First-principles data

In2S5 (Cc) by r²SCAN+rVV10 => vibrational free energy (50 K) 37 meV/atom, vibrational free energy (100 K) 32 meV/atom, vibrational free energy (200 K) 13 meV/atom, vibrational free energy (298 K) -16 meV/atom, vibrational free energy (600 K) -148 meV/atom, vibrational free energy (1000 K) -381 meV/atom
TlZn4Sb3O12 (R3, rhombohedral) by r2SCAN => nearest neighbours (Sb–O) 1.94 Å, nearest neighbours (Zn–O) 1.94 Å, nearest neighbours (Tl–O) 2.77 Å
Y2Pt2Al3 (C2/m) by r2SCAN => plasma frequency 3.93 eV, rms Fermi velocity 4.70 ×10⁵ m/s, resistivity times mean free path 17.3 ×10⁻¹⁶ Ω m², lowest plasma frequency 3.06 eV, highest plasma frequency 4.85 eV, resistivity times mean free path along best axis 12.7 ×10⁻¹⁶ Ω m²
Ca3AlGa2Si2NbO14 (C2, monoclinic), +1% axial strain in the [100] direction by PBEsol (remark: without LO-TO splitting) => highest zone-center phonon 974 cm⁻¹
BaRhCuSb2 (P4/nmm) by HSE06 => calculated band gap with spin-orbit coupling 0.00 eV
La6In5Sn (Immm, orthorhombic) by r2SCAN => colour CIELAB (L*) 82, colour CIELAB (a*) -1, colour CIELAB (b*) 2, colour CIELAB (C*) 3
CsAgMnTe2 (Cmme, orthorhombic) by r²SCAN+rVV10 => magnetic moment 0.00 μB per atom
Sr2AuO3 (Immm, orthorhombic) by r2SCAN => reflectance (450 nm) 20 %, reflectance (550 nm) 21 %, reflectance (633 nm) 38 %, reflectance (650 nm) 40 %
PdPtZn2 (Fm-3m) by r2SCAN => mean Bader charge (Pd) -0.33 e, mean Bader charge (Pt) -0.86 e, mean Bader charge (Zn) 0.59 e
ErAG (Ia-3d, cubic) by r2SCAN => formation energy -3.61 eV per atom
AgV4Se8 (F-43m, cubic) by r²SCAN with spin–orbit coupling => orbital moments (spins along a, Ag) 0.004 μB, orbital moments (spins along a, V) -0.022 μB
RhCu (Pmmn, orthorhombic) by r2SCAN => unscreened plasma energy of free electrons 5.13 eV, least unscreened plasma energy over polarisations 4.29 eV, lowest plasmon 23.18 eV, plasmonic quality −ε1/ε2 at 633 nm 0.59, sunlight absorbed by an opaque piece 28 %, daylight through a 10 nm film 16 %
ScMg3Zr3 (P6_3/m, hexagonal) by r2SCAN => volume 22.8 Å³ per atom
alpha-quartz silicon dioxide, complex of Sn on the Si site and C on the Si site (SnSi–CSi) by HSE06 (remark: the host may rearrange around C_Si–Sn_Si(-2)) => binding energy (positive if they attract) (C_Si(0) + Sn_Si(-1) + e⁻ → C_Si–Sn_Si(-2)) 2.84 eV
VCrRh6 (P4/mmm, tetragonal) by r2SCAN => field gradient Vzz (V) -0.32 ×10²¹ V/m², field gradient's asymmetry (V) 0.00, quadrupole coupling size (V) 0.405 MHz, highest NQR line (V) 0.087 MHz, field gradient Vzz (Cr) 0.65 ×10²¹ V/m², field gradient's asymmetry (Cr) 0.00
Ta12MoO33 (C2, monoclinic), (40-3) facet by r2SCAN (remark: may be polar) => surface energy 1.30 J/m²